- Rb5CuSb2 (space group R-3m): r²SCAN unit cell volume (hexagonal axes) 962.1 Å³, number of formula units Z 3
- corundum-type In2O3 (space group R-3c): LDA cell volume (hexagonal axes) 378.2 Å³, number of formula units Z 6
- InF3 (indium(III) fluoride) (space group R-3c): HSE06+D3 conventional cell volume (hexagonal axes) 356.2 Å³, number of atoms in the cell 24
- hexagonal close-packed magnesium metal: MEAM (force field) cell volume V 46.35 Å³, number of atoms in the cell 2